Computed values

Compound  Space group  Theory  Remark  Pugh's ratio B/G  Longitudinal wave speed c_L [km/s]  Shear sound velocity [km/s]  Mean sound velocity v_m [km/s]  Debye temperature [K]  Glass limit of κ_lat [W/mK]
W7V2  P-3m1, #164  r²SCAN  metallic, and in good metals electrons carry most of the heat  2.23  5.29  2.80  3.13  375  0.98
GaZn2BaSi  I4mm, #107  r²SCAN  metallic, and in good metals electrons carry most of the heat  1.43  4.50  2.71  2.99  323  0.72
RhCoAs  Pnma, #62  r²SCAN  metallic, and in good metals electrons carry most of the heat  3.23  5.32  2.49  2.81  356  1.0
La2Ni3CuP4  P-4m2  r²SCAN  metallic, and in good metals electrons carry most of the heat  1.82  5.79  3.26  3.63  431  1.1
InNi2Ca  Pmma, #51  r²SCAN  metallic, and in good metals electrons carry most of the heat  1.88  4.49  2.50  2.79  317  0.77
Y2MgCBi  P4/mmm, #123  r²SCAN  metallic, and in good metals electrons carry most of the heat  1.42  4.96  2.99  3.31  352  0.78
Pb3La5Sb  P63/mcm, #193  r²SCAN  metallic, and in good metals electrons carry most of the heat  1.81  3.06  1.72  1.92  176  0.34
WBi14O24  I4/m, #87  r²SCAN  metallic, and in good metals electrons carry most of the heat  1.69  3.23  1.86  2.06  242  0.60
ZnCu4Sr2Ge3  P-4m2, #115  r²SCAN  metallic, and in good metals electrons carry most of the heat  2.03  4.47  2.44  2.72  307  0.75
Ba3MnUS6  R-3c  r²SCAN+rVV10  -  1.72  4.36  2.50  2.77  279  0.59
SnAs2  Pa-3, #205  r²SCAN+rVV10  metallic, and in good metals electrons carry most of the heat  2.54  4.01  2.03  2.28  236  0.54
Tm2S3  R-3c, #167  r²SCAN  -  2.51  4.59  2.34  2.62  270  0.62
Sn2AuCu  P-3m1, #164  r²SCAN  metallic, and in good metals electrons carry most of the heat  2.69  3.65  1.82  2.04  221  0.54
Sr2InAlS5  Cmc21  r²SCAN  -  2.49  4.55  2.33  2.61  272  0.63
SiBiP  P3m1, #156  r²SCAN+rVV10  metallic, and in good metals electrons carry most of the heat  2.10  3.40  1.84  2.05  209  0.46
CsCuSe4  P212121  r²SCAN+rVV10  -  1.57  2.67  1.56  1.73  169  0.34
Cu2TiZr3  P4mm, #99  r²SCAN  metallic, and in good metals electrons carry most of the heat  2.39  5.18  2.68  3.00  340  0.85
Zn2Sr3Ge2  C2/m, #12  r²SCAN  metallic, and in good metals electrons carry most of the heat  1.68  3.87  2.23  2.47  245  0.51
Ca2ScAlS5  Cmc21  r²SCAN  -  1.70  5.77  3.31  3.68  396  0.90
Al2ZnCu4Ni  P4/mmm, #123  r²SCAN  metallic, and in good metals electrons carry most of the heat  3.22  5.36  2.51  2.83  367  1.1
SrAgAl3  Cmcm  r²SCAN  metallic, and in good metals electrons carry most of the heat  3.06  4.65  2.22  2.50  266  0.65
InAg3Sc4  R-3m, #166  r²SCAN  metallic, and in good metals electrons carry most of the heat  2.61  4.53  2.28  2.56  278  0.67
RhYO3  Cmcm, #63  r²SCAN  -  2.19  6.96  3.71  4.14  552  1.6
Ga2In6Sr  P4/mmm, #123  r²SCAN  metallic, and in good metals electrons carry most of the heat  5.90  2.81  1.05  1.19  120  0.31